Task: estimate the r2SCAN+rVV10 result for RbPbBr3 (P4/mbm).
Answer: cell volume V (Z = 2) 381.9 Å³

Task: estimate the PET-OMat-S (machine-learned potential) result for SnHf<sub>2</sub>SiO<sub>8</sub> (Imm2).
Answer: cell volume V 275.6 Å³ and number of formula units Z 2

Q: What does DFT (r2SCAN) give for NiWF<sub>6</sub> (R-3)?
A: The cell volume V (hexagonal axes, 24 atoms) is 304.0 Å³.

Task: estimate the PET-OMat-S (machine-learned potential) result for rock-salt ZrN (Fm-3m).
Answer: cell volume V 97.07 Å³ and number of formula units Z 4

Task: estimate the vdW-DF2 result for Mg<sub>2</sub>SSe (P-4m2).
Answer: cell volume V 104.7 Å³ and number of atoms in the cell 4

Q: What does DFT (PBEsol) give for SrZn<sub>5</sub> (F-43m)?
A: The cell volume V (24 atoms) is 437.1 Å³ and the volume per atom is 18.21 Å³.

Task: estimate the DFT (r2SCAN) result for KNa4Cl5 (R-3m).
Answer: cell volume V (hexagonal axes) 710.7 Å³ and number of formula units Z 3

Q: What does DFT (r2SCAN) give for Cr<sub>7</sub>Ge (P-4m2)?
A: The cell volume V (Z = 3) is 314.9 Å³ and the volume per atom is 13.12 Å³.

Task: estimate the DFT (r2SCAN) result for La<sub>2</sub>YS<sub>3</sub> (P-3m1).
Answer: cell volume V (6 atoms) 143.9 Å³ and volume per atom 23.98 Å³

Task: estimate the DFT (PBE) result for Zr<sub>4</sub>CN<sub>3</sub> (Cmmm).
Answer: cell volume V (Z = 2) 200.0 Å³

Task: estimate the hybrid DFT (HSE06) result for ScSbO3 (R-3).
Answer: cell volume V (hexagonal axes) 567.0 Å³ and number of atoms in the cell 30

Q: What does DFT (r2SCAN) give for YPt<sub>5</sub> (P6/mmm)?
A: The cell volume V is 108.2 Å³ and the number of formula units Z is 1.

Q: What does SevenNet-0 (machine-learned potential) give for tetragonal rutile VO<sub>2</sub>?
A: The cell volume V (Z = 2) is 62.26 Å³.

Task: estimate the DFT (PBE) result for AlB2-type ZrB<sub>2</sub> (P6/mmm).
Answer: cell volume V (Z = 1) 30.72 Å³

Q: What does DFT (PBEsol) give for Ag<sub>2</sub>HgSiSe<sub>3</sub>Te (Cm)?
A: The cell volume V is 421.0 Å³ and the number of atoms in the cell is 16.

Task: estimate the r2SCAN+rVV10 result for Au<sub>3</sub>SbSe<sub>4</sub> (P2/c).
Answer: cell volume V (16 atoms) 428.0 Å³

Q: What does DFT (r2SCAN) give for HfFeGe (P-62m)?
A: The cell volume V (Z = 3) is 139.9 Å³.

Task: estimate the r2SCAN+rVV10 result for NaTa<sub>2</sub>O<sub>4</sub>N (Cmmm).
Answer: cell volume V (Z = 2) 198.6 Å³ and volume per atom 12.41 Å³

Task: estimate the DFT (PBEsol) result for Cd2MgZnS4 (P2221).
Answer: cell volume V 363.1 Å³, number of formula units Z 2 and volume per atom 22.69 Å³

Q: What does DFT (PBE) give for AuAlGa (F-43m)?
A: The cell volume V (12 atoms) is 227.9 Å³ and the volume per atom is 18.99 Å³.

Q: What does r2SCAN+U+rVV10 give for CoSnF<sub>6</sub>·6H<sub>2</sub>O (P-1)?
A: The cell volume V is 268.3 Å³ and the number of formula units Z is 1.

Q: What does MACE-MPA-0 (machine-learned potential) give for Pd<sub>3</sub>Au<sub>3</sub>In<sub>2</sub> (R-3m)?
A: The cell volume V (hexagonal axes, 24 atoms) is 429.2 Å³.

Task: estimate the PET-OMAD-S (machine-learned potential) result for SnPb<sub>3</sub>Se<sub>2</sub>Te<sub>2</sub> (C2/m).
Answer: cell volume V (Z = 2) 484.5 Å³

Q: What does DFT (PBEsol) give for V<sub>3</sub>CrN<sub>4</sub> (R-3m)?
A: The cell volume V (hexagonal axes) is 202.8 Å³, the number of atoms in the cell is 24 and the volume per atom is 8.450 Å³.